First-principles data

- CuAlS₂(110) (I-42d) on CuGaS₂(110) (I-42d): r2SCAN+rVV10 ideal work of separation 1.49 J/m², minimum atom–atom distance between film and substrate 2.26 Å, interface dipole potential 0.0873 eV